Computed values

Hf2N2S (space group Immm, #71) by r²SCAN -> electrons per atom (filled shells, Hf 5d) 2.0, band centre from the valence band top (filled shells, Hf 5d) -3.52 eV, electrons per atom (filled shells, N 2p) 4.2, band centre from the valence band top (filled shells, N 2p) -2.91 eV, electrons per atom (filled shells, S 3p) 4.8, band centre from the valence band top (filled shells, S 3p) -2.68 eV
TiVGaC (space group P-3m1) by r²SCAN -> volume 12.7 Å³ per atom